Computed values

When a film of Nb2Se on Si (100) is calculated with r2SCAN, the interface energy per unit area is 0.48 J m-2.

We ran r2SCAN on V2AlC on O-terminated diamond(001) and found that its interface energy per unit area is -4.79 J m-2.

When a film of YGe on Si (110) is calculated with r2SCAN, the interface energy per unit area is -0.148 J m-2.

We ran r2SCAN on a film of LaIr2 on InAs (110) and found that its interface energy per unit area is 0.22 J m-2.

We ran r2SCAN on LaZn on AlN(10-10) and found that its interface energy per unit area is 1.34 J m-2.

When a film of Be5Au on GaN (0001) is calculated with r2SCAN, the interface energy per unit area is -0.46 J m-2.

When a film of K on AlGaSb2 (001) is calculated with r2SCAN, the interface energy per unit area is -0.58 J m-2.

When a film of RuO2 on InAlAs2 (110) is calculated with r2SCAN, the interface energy per unit area is -2.87 J m-2.

When a film of VAu2 on ZnS (001) is calculated with r2SCAN, the interface energy per unit area is 0.77 J m-2.

When a film of Ti3SiC2 on InGaAs2 (110) is calculated with r2SCAN, the interface energy per unit area is -0.561 J m-2.

When Co/Cu is calculated with r2SCAN, the interface energy is 0.438 J m-2 and the ideal work of separation is 3.53 J m-2.

We ran r2SCAN on a film of Ni2Si on Si (110), with Pt segregated at the interface and found that its interface energy per unit area is 0.63 J m-2.

When a film of HfW2 on BAs (001) is calculated with r2SCAN, the interface energy per unit area is 0.97 J m-2.

When HfNi2Si2 on AlN(000-1) is calculated with r2SCAN, the interface energy per unit area is 2.13 J m-2.

We ran r2SCAN on a film of LaZn on SiGe (110) and found that its interface energy per unit area is -0.89 J m-2.

When a film of PtTe2 on SiGe (110) is calculated with r2SCAN, the interface energy per unit area is 0.53 J m-2.

We ran r2SCAN on a film of YAs on CdSe (10-10) and found that its interface energy per unit area is -0.862 J m-2.

We ran r2SCAN on a film of Nb3Ga2 on Si (110) and found that its interface energy per unit area is 0.61 J m-2.

We ran r2SCAN on a film of Ir2Si on Ge (111) and found that its interface energy per unit area is 0.88 J m-2.

When PtSn on c-BN(110) is calculated with r2SCAN, the interface energy per unit area is 3.79 J m-2.

When a film of YPt2 on ZnTe (110) is calculated with r2SCAN, the interface energy per unit area is 0.32 J m-2.

We ran r2SCAN on a film of YRh5 on 3C-SiC (100) and found that its interface energy per unit area is 0.46 J m-2.

We ran r2SCAN on a film of YGa on ZnSe (110) and found that its interface energy per unit area is -1.57 J m-2.

When a film of CaSi on Si (100), with Li segregated at the interface is calculated with r2SCAN, the interface energy per unit area is 0.37 J m-2.

When BeCu on Ga2AsP(110) is calculated with r2SCAN, the interface energy per unit area is 1.38 J m-2.

When a film of MgAg on 3C-SiC (100) is calculated with r2SCAN, the interface energy per unit area is 1.96 J m-2.

When a film of Pt5Ga3 on InAs (110) is calculated with r2SCAN, the interface energy per unit area is 0.56 J m-2.

We ran r2SCAN on a film of Ru2Si on Si (111), with Zr segregated at the interface and found that its interface energy per unit area is -0.33 J m-2.

When a film of RhPb2 on GaN (000-1) is calculated with r2SCAN, the interface energy per unit area is 1.61 J m-2.

We ran r2SCAN on a film of V2C on AlGaN2 (000-1) and found that its interface energy per unit area is 1.33 J m-2.

When TiC on ZnO(10-10) is calculated with r2SCAN, the interface energy per unit area is -2.99 J m-2.

When a film of Zr5Si3 on ZnS (001) is calculated with r2SCAN, the interface energy per unit area is -0.08 J m-2.